{"compound": "LiCrSnCl6", "space_group": "P-31c", "method": "r²SCAN+U", "paramagnetic Curie–Weiss temperature [K]": -7.1}